Calculated properties

BaCoTe₂O₈ in C2/m by r2SCAN+U => stiffness coefficient c11 47.1 GPa, stiffness coefficient c12 25.7 GPa, stiffness coefficient c13 24.0 GPa, stiffness coefficient c22 116 GPa, stiffness coefficient c23 44.2 GPa, stiffness coefficient c33 71.0 GPa